Calculated properties

r²SCAN+rVV10 run on RbTcO₃ in Pm-3m finished: magnetic moment = 0.00 μB per formula unit
r²SCAN run on AgRhTe4 in P21/c finished: magnetic moment = 0.00 μB per formula unit
r²SCAN+rVV10 run on PbBeO₂ in Pca2₁ finished: magnetic moment = 0.00 μB per formula unit
r²SCAN run on Ti3NbC2N2 in R-3m finished: magnetic moment = 0.00 μB per formula unit
LDA run on VNiI₂F in C2/m finished: magnetic moment = 0.00 μB per formula unit
r²SCAN run on AgTi₄Se₈ in F-43m finished: magnetic moment = 0.00 μB per formula unit
r²SCAN run on ScRu2Ge in Fm-3m finished: magnetic moment = 0.00 μB per formula unit
r²SCAN+U run on LiMn₂O₄ in Pmc2₁ (remark: the magnetic order is undecided) finished: magnetic moment = 7.0 μB per formula unit
r²SCAN+rVV10 run on ZnBN in R-3m finished: magnetic moment = 0.00 μB per formula unit
r²SCAN run on Ti8ON in P4/mmm (remark: the magnetic order is undecided) finished: magnetic moment = 0.00 μB per formula unit
r²SCAN run on LiNiVO₄ in Imma finished: magnetic moment = 0.00 μB per formula unit
r²SCAN run on CoPtN in P4/mmm finished: magnetic moment = 0.00 μB per formula unit